Computed values

At the PBEsol+SOC level, cubic TiNbF6 (Fm-3m) shows a largest magnitude of the atomic orbital moment μL of 0.036 Bohr magnetons.